{"formula": "H₂K₂Pd", "sg": "I4/mmm", "xc": "PBEsol", "unit cell volume (Z = 2) [Å³]": 201.2, "volume per atom [Å³]": 20.12}
{"formula": "AsPd₅Tl", "sg": "P4/mmm", "xc": "r2SCAN", "volume of the unit cell [Å³]": 115.6, "number of atoms in the cell": 7, "volume per atom [Å³]": 16.51}
{"formula": "N₄PRb₂V", "sg": "F-43m", "xc": "r2SCAN", "unit-cell volume (32 atoms) [Å³]": 490.9, "volume per atom [Å³]": 15.34}
{"formula": "MgO₅Zr₂", "sg": "Cmcm", "xc": "rigid-ion Morse (force field)", "unit cell volume [Å³]": 442.0, "number of formula units Z": 4}
{"formula": "Fe₄Li₃MnO₈", "sg": "P1", "xc": "r2SCAN", "volume of the conventional unit cell (32 atoms) [Å³]": 357.1}
{"formula": "C₂NbSi", "sg": "P3m1", "xc": "PBEsol", "volume of the conventional unit cell (Z = 4) [Å³]": 193.9, "volume per atom [Å³]": 12.12}
{"formula": "HfMoSi2C4", "sg": "P3m1", "xc": "HSE06", "cell volume V (Z = 1) [Å³]": 97.46}
{"formula": "BrHSTl₂", "sg": "P2₁/m", "xc": "r2SCAN", "conventional cell volume [Å³]": 271.8, "number of atoms in the cell": 10}
{"formula": "δ′-dititanium nitride", "sg": "I4₁/amd", "xc": "PBEsol", "unit cell volume (12 atoms) [Å³]": 148.1, "volume per atom [Å³]": 12.34}
{"formula": "CaCoGe₂Ir", "sg": "I-4m2", "xc": "r2SCAN", "unit cell volume (10 atoms) [Å³]": 170.6, "volume per atom [Å³]": 17.06}
{"formula": "PbTh", "sg": "Fm-3m", "xc": "PBEsol", "unit cell volume [Å³]": 262.1, "number of atoms in the cell": 8, "volume per atom [Å³]": 32.76}
{"formula": "CaO₃Pt", "sg": "P6₃22", "xc": "MACE-MPA-0 (machine-learned potential)", "unit cell volume [Å³]": 139.9, "number of atoms in the cell": 10, "volume per atom [Å³]": 13.99}
{"formula": "Ge₂InNaO₆", "sg": "C2/c", "xc": "r2SCAN", "volume of the unit cell [Å³]": 502.8, "number of atoms in the cell": 40}
{"formula": "CuPt₄", "sg": "I4/m", "xc": "MS-PBEl", "unit cell volume (10 atoms) [Å³]": 142.8}
{"formula": "CuMgZr", "sg": "P4/nmm", "xc": "r2SCAN", "unit cell volume (6 atoms) [Å³]": 111.8, "volume per atom [Å³]": 18.63}
{"formula": "AsBi₇Ni₄O₂₄", "sg": "P2/c", "xc": "r²SCAN+U", "conventional cell volume [Å³]": 877.7, "number of atoms in the cell": 72}
{"formula": "In₂PdRu", "sg": "P4/mmm", "xc": "r2SCAN", "unit cell volume (Z = 1) [Å³]": 67.44, "volume per atom [Å³]": 16.86}
{"formula": "fluorite-type cobalt disilicide", "xc": "PBEsol", "conventional cell volume [Å³]": 149.7, "number of atoms in the cell": 12, "volume per atom [Å³]": 12.48}
{"formula": "manganese monosulfide", "sg": "Cmc2₁", "xc": "r2SCAN", "unit cell volume (8 atoms) [Å³]": 171.2}
{"formula": "body-centered tetragonal indium", "xc": "RPBE", "unit cell volume (2 atoms) [Å³]": 57.59}
{"formula": "B₂FeMn₂", "sg": "P4/mbm", "xc": "r2SCAN", "unit cell volume [Å³]": 89.30, "number of formula units Z": 2, "volume per atom [Å³]": 8.930}
{"formula": "Ta2Co", "sg": "I4/mcm", "xc": "r2SCAN", "unit-cell volume [Å³]": 183.9, "number of atoms in the cell": 12, "volume per atom [Å³]": 15.32}
{"formula": "BiCsFe₂O₅", "sg": "P4/mmm", "xc": "r²SCAN+rVV10", "cell volume [Å³]": 120.9, "number of atoms in the cell": 9, "volume per atom [Å³]": 13.43}
{"formula": "Ag₃Mg₄Sn", "sg": "R-3m", "xc": "MACE-MPA-0 (machine-learned potential)", "unit-cell volume (hexagonal axes) [Å³]": 473.1, "number of atoms in the cell": 24}